Simulation summary

ZnTe (space group F-43m), Al migration by the interstitial mechanism, zinc-blende, charge +1 / r²SCAN / 3D migration energy barrier Em 1.14 eV
Mg0.45Ca0.36Zr0.19 glass / r²SCAN (remark: a learned potential made the glass; the alloy has partly unmixed) / dens. 2.38 g/cc
GaBiTeO6 (space group P312), Te vacancy / r2SCAN with HSE06 band edges / unpaired electron count at charge -1 1 / unpaired electron count at charge -2 0.00 / unpaired electron count at charge -5 1 / unpaired electron count at charge -6 0.00
InCdCsF6 (space group Imma) / r²SCAN / conduction-band density-of-states effective mass 0.53 m_e / electron effective density of states (Nc) at 300 K 9.7e+18 cm⁻³ / energy distance from the lowest conduction band to the next 3.27 eV / effective hole mass 2.2 m_e / density of states effective mass of holes 2.6 m_e / valence band effective density of states Nv at 300 K 1e+20 cm⁻³
Ga2Mn9Ti6Si (space group P-3m1) / r²SCAN / mass per unit volume 6.14 g/cc / cohesive energy Ec 4.01 eV atom⁻¹ / electronic density of states at the Fermi level N(EF) 0.79 per eV per atom
Li2Rb2SiO4 (space group P-1), substitutional Mg impurity at the Li site, lattice site 2i, frac. coords [0.43, 0.19, 0.44] / DD-RSH-CAM (remark: further charges may be stable) / (0/+) donor level above the valence band 6.98 eV / (0/+) donor level below the conduction band 1.25 eV / (-/0) acceptor level above the valence band 7.72 eV / (-/0) acceptor level below the conduction band 0.52 eV
CaZnAsCl (space group R-3m), sheet, 1 layer / HSE06+D3 / cleaving energy 0.17 J/m2
Sr3Cd2As2Se2 (space group R-3m) / DD-RSH-CAM with spin-orbit coupling / calculated DD-RSH-CAM direct–fundamental gap difference Eg,dir − Eg 0.03 eV
PuSe (space group R-3m) / r²SCAN / elastic modulus c11 113 GPa / elastic modulus c12 14.5 GPa / elastic modulus c13 54.8 GPa / elastic modulus c33 108 GPa / elastic modulus c44 73.5 GPa / elastic modulus c14 -32.2 GPa
Y4O (space group Pm-3m) / r²SCAN (remark: doubtful) / near-Fermi-level density of states (DOS, window half-width ≈ 0.2 eV) 1.267 states/eV per atom
ScYLi2Ge2 (space group P-4m2) / r²SCAN / mass per unit volume 4.30 g/cc / energy above the convex hull of competing phases 308 meV atom⁻¹ / cohesive energy Ec 3.65 eV atom⁻¹ / electronic density of states at the Fermi level N(EF) 0.11 per eV per atom
C17H11Cl3N2O3 (space group P-1) / r2SCAN+rVV10 / E_hull 299 meV atom⁻¹ / cohesive energy Ec 5.15 eV atom⁻¹ / mass per unit volume 1.68 g/cc
W2PtCoP4 (space group P-3m1) / rev-vdW-DF2 / mean atomic volume 14.1 Å³ per atom
Ba4KSb3O (space group I4/mcm), hole-type charge carriers / HSE06 with spin–orbit coupling / absolute Seebeck coefficient S(T = 300 K) at doping level N = 1e+18 cm⁻³ 677 μV K⁻¹ / absolute Seebeck coefficient S(T = 300 K) at doping level N = 1e+19 cm⁻³ 480 μV K⁻¹ / absolute Seebeck coefficient S(T = 300 K) at doping level N = 1e+20 cm⁻³ 286 μV K⁻¹ / absolute Seebeck coefficient S(T = 300 K) at doping level N = 1e+21 cm⁻³ 102 μV K⁻¹
ordered Hf0.75Zr0.25O2 (space group P1) / r²SCAN / mean atomic volume 11.6 Å³ per atom
Li3As (space group P63/mmc) / PET-OMAD-S (machine-learned potential) / E_form -0.71 eV atom⁻¹; vs observed: formation enthalpy = -340 kJ/mol
PdRb3F5 (space group P4/mbm) / HSE / calculated smallest direct gap 4.72 eV / calculated E_gap with SO coupling 4.61 eV / calculated smallest same-k valence-to-conduction gap with SOC 4.63 eV
NiMgF5 (space group P21/c) / r2SCAN+U / electron effective mass m* 11.00 m_e
RuCrZrV (space group P4mm) / GGA-PBEsol / polycrystalline longitudinal elastic wave velocity vl 5.812 km s⁻¹ / polycrystalline transverse sound velocity 2.698 km s⁻¹ / Debye temperature ΘD from the average sound velocity 371.1 K
MgIn2Sn (space group P4mm), (001) surface, ending in Sn over Mg / r²SCAN / workfunction 4.41 eV
Pt3Fe3V2 (space group Pmmm) / r²SCAN / local magnetic moment on V -2.01 Bohr magnetons
ZnTi2N (space group R-3m) / r²SCAN / near-Fermi-level density of states (DOS, window half-width ≈ 0.4 eV) 0.547 states/eV per atom
Al7P4As3 (space group R3m) / GGA-PBEsol / lowest zone-center optical phonon frequency (negative if imaginary) 45.35 cm^-1 / mean high-frequency relative permittivity 8.793 / orientationally averaged refractive index in the long-wavelength limit 2.965 / extraordinary minus ordinary refractive index 0.000
GaLuO3 (space group P63cm) / r²SCAN / mean atomic volume 11.8 Å³ per atom